DFT results

Task: estimate the r2SCAN+rVV10 result for MgNa₂SnTe₄ in I-42m, tetragonal.
Answer: magnetic moment per formula unit 0.00 μB